Computed values

When FeB-type zirconium monosilicide (T/K = 600) is calculated with r²SCAN, the frequency at 50% cumulative lattice thermal conductivity is 96 cm-1 and the frequency at 90% cumulative lattice thermal conductivity is 152 cm-1. When BiSbSe3 in Pnma (T/K = 300) is calculated with r2SCAN+rVV10, the frequency at 50% cumulative lattice thermal conductivity is 24 cm-1 and the frequency at 90% cumulative lattice thermal conductivity is 84 cm-1. We ran r2SCAN+rVV10 on Y3Au3Bi4 in I-43d (at 300 K) and found that its frequency at 50% cumulative lattice thermal conductivity is 23 cm-1 and its frequency at 90% cumulative lattice thermal conductivity is 52 cm-1. We ran r2SCAN+rVV10 on SnS2 in R-3m (at 600 K) and found that its frequency at 50% cumulative lattice thermal conductivity is 57 cm-1 and its frequency at 90% cumulative lattice thermal conductivity is 137 cm-1. We ran r²SCAN on the titanium oxide Ti3O in P312 (T/K = 600) and found that its frequency at 50% cumulative lattice thermal conductivity is 110 cm-1 and its frequency at 90% cumulative lattice thermal conductivity is 209 cm-1. When the cadmium beryllium selenide Cd3BeSe4 in P-43m (T/K = 300) is calculated with r2SCAN+rVV10, the frequency at 50% cumulative lattice thermal conductivity is 36 cm-1 and the frequency at 90% cumulative lattice thermal conductivity is 73 cm-1. When MgSiAsP in Cc (at 600 K) is calculated with r²SCAN, the frequency at 50% cumulative lattice thermal conductivity is 51 cm-1 and the frequency at 90% cumulative lattice thermal conductivity is 136 cm-1. We ran r²SCAN on lanthanum yttrium sulfide in P21/m (T/K = 300) and found that its frequency at 50% cumulative lattice thermal conductivity is 47 cm-1 and its frequency at 90% cumulative lattice thermal conductivity is 131 cm-1. We ran r²SCAN on Ba7Nb(BO3)6 in R-3 (at 300 K) and found that its frequency at 50% cumulative lattice thermal conductivity is 37 cm-1 and its frequency at 90% cumulative lattice thermal conductivity is 156 cm-1. We ran r²SCAN on 4H-zinc selenide (T/K = 300) and found that its frequency at 50% cumulative lattice thermal conductivity is 46 cm-1 and its frequency at 90% cumulative lattice thermal conductivity is 101 cm-1. When the silver vanadium telluride Ag3VTe4 in P-43m (T/K = 300) is calculated with r2SCAN+rVV10, the frequency at 50% cumulative lattice thermal conductivity is 16 cm-1 and the frequency at 90% cumulative lattice thermal conductivity is 44 cm-1. When the calcium magnesium boride CaMgB14 in Imma (T/K = 300) is calculated with r²SCAN, the frequency at 50% cumulative lattice thermal conductivity is 130 cm-1 and the frequency at 90% cumulative lattice thermal conductivity is 361 cm-1.